At the r2SCAN shifted to the HSE06 gap level, the copper magnesium oxide CuMg2O3 (#12) shows a refractive index at long wavelengths of 1.99, an electronic permittivity of 3.97, a refractive index at 589 nm of 2.08, a birefringence at long wavelengths of 0.524, a birefringence at 589 nm of 0.677 and a Abbe number of 13.
According to r2SCAN, Sc2Mg2CuAgAu2 (#115) has a unscreened plasma energy of free electrons of 5.61 eV, a least unscreened plasma energy over polarisations of 5.53 eV, a lowest plasmon of 11.90 eV, a plasmonic quality −ε1/ε2 at 633 nm of 0.82, a sunlight absorbed by an opaque piece of 32 % and a daylight through a 10 nm film of 46 %.
According to r2SCAN, La2Au4Zn3Ga intermetallic (#115) has a mean Bader basin volume (La) of 22.7 Å³, a mean Bader basin volume (Au) of 25.5 Å³, a mean Bader basin volume (Zn) of 14.5 Å³ and a mean Bader basin volume (Ga) of 16.2 Å³.
At the RPA+ on r2SCAN's orbitals level, F migration by the vacancy mechanism in Al2O3 (corundum, on O's site, paired with a vacancy of O, charge +1) (remark: At the highest saddle the closed shell isn't the lowest electronic state; this method missed its lab check) shows a migration barrier (in all three dimensions) of 4.82 eV.
At the r2SCAN level, the zirconium aluminum germanide Zr2AlGe3 (#38) shows a colour CIELAB (L*) of 77, a colour CIELAB (a*) of 0.00, a colour CIELAB (b*) of -1 and a colour CIELAB (C*) of 1.
According to r2SCAN+rVV10, the barium strontium calcium telluride Ba3SrCa2Te6 (#12) has a volume of 38.2 Å³ per atom.
At the r2SCAN level, Zn4Al2SbAsSe4 (#5) shows a bulk modulus of 62 GPa.
At the r2SCAN+rVV10 level, Fm-3m Au(100) on P21/c Ba3P14(010) (remark: this method failed a lab check: work of separation) shows a work of separation of 1.12 J/m².
At the r2SCAN shifted to the HSE06 gap level, Y3IrO7 (Cmcm) shows a calculated onset above band gap of 0.07 eV, an onset of direct absorption at 10 per μm of 1.99 eV, a direct absorption at 589 nm of 9.6 per μm and an efficiency of an ideal solar cell 0.5 μm thick by direct absorption of 26.5 %.
At the r2SCAN level, Ba3SrAl8 (R3m) shows a volume of 25.1 Å³ per atom.
At the r2SCAN level, Cs2LiCdF6 (Fm-3m) shows a nearest neighbours (Cd–F) of 2.17 Å, a nearest neighbours (Li–F) of 2.17 Å and a nearest neighbours (Cs–F) of 3.07 Å.
According to r2SCAN, a neutral Sr vacancy in SrPdCd2 (Cmcm) (Sr-rich) has a formation energy of 2.52 eV.
At the r2SCAN level, Zr2Ni2IrPtAl2 (#115) shows a mean Bader basin volume (Zr) of 12.3 Å³, a mean Bader basin volume (Ni) of 15.1 Å³, a mean Bader basin volume (Ir) of 26.6 Å³, a mean Bader basin volume (Pt) of 25.8 Å³ and a mean Bader basin volume (Al) of 7.8 Å³.
At the r2SCAN level, the yttrium tungsten nitride YWN3 (#15) shows an energy above hull of 14 meV/atom, a cohesive energy of 6.50 eV/atom, a density of 6.90 g/cm³ and a formation energy with spin-orbit coupling of -1.198 eV/atom.
According to r2SCAN shifted to the HSE06 gap, the barium plutonium zirconium oxide Ba2PuZrO6 (#225) has a refractive index at long wavelengths of 1.99, an electronic permittivity of 3.96, a refractive index at 589 nm of 2.03, a Abbe number of 39, an onset of direct absorption at 1 per μm of 4.03 eV and a calculated onset above band gap of 0.29 eV.
According to r2SCAN, the (10-10) surface of cerium beryllium chromium sulfide Ce3BeCrS7 (#173) (terminated by half a layer of Cr over S, S and CeS, from the bulk band edges) has a surface electron affinity of 3.86 eV.